DFT results

compound  theory  volume of the unit cell [Å³]  number of atoms in the cell
L12 TmAl3  PBEsol  73.07  4